First-principles data

MnFe<sub>3</sub>Co<sub>4</sub> [#229] by DFT-PBEsol → current-weighted carrier mean free path ℓ (300 K) 49 nm, transport spin polarization P (majority minus minority) 85 %
MnIr3 [Pm-3m] by DFT-PBEsol → current-weighted carrier mean free path ℓ (300 K) 4.2 nm, absolute spin polarisation of the current 0.0 %
LaCr<sub>4</sub>Al<sub>8</sub> [#139] by DFT-PBEsol → current-weighted carrier mean free path ℓ (300 K) 4.0 nm, absolute spin polarisation of the current 0.0 %